monoclinic Na2CuNiF6 (sodium copper nickel fluoride) [No. 14] / DFT (r2SCAN) / unit cell volume: 227.6 Å³ / number of formula units Z: 2
rhombohedral InGaAl2O6 (indium gallium aluminum oxide) [No. 146] / SevenNet-0 (machine-learned potential) / unit cell volume (hexagonal axes): 303.2 Å³ / number of atoms in the cell: 30
TaSn2 [I4/mcm] / WC / unit cell volume (Z = 4): 266.4 Å³
rhombohedral Tl2Mo9S11 (thallium molybdenum sulfide) [No. 167] / DFT (r2SCAN) / unit cell volume (hexagonal axes): 2711 Å³ / number of formula units Z: 6
monoclinic BiSbCl2 [No. 12] / r²SCAN+D4 / unit cell volume (Z = 4): 500.8 Å³
cubic LiCuTe (lithium copper telluride) [No. 216] / r²SCAN+rVV10 / unit cell volume: 236.3 Å³ / number of formula units Z: 4
monoclinic Sc5Al2Sb7 (scandium aluminum antimonide) [No. 12] / DFT (PBE) / unit cell volume: 714.6 Å³ / number of atoms in the cell: 28
DyPt2Sn [P63/mmc] / DFT (PBE) / unit cell volume: 164.2 Å³ / number of formula units Z: 2